DFT results

compound & symmetry & method & reflectance at 450 nm [%] & reflectance at 550 nm [%] & reflectance at 633 nm [%] & reflectance at 650 nm [%] \\
\hline
La5Sb4S & I4/m, No. 87 & r2SCAN+rVV10 & 36 & 35 & 34 & 34 \\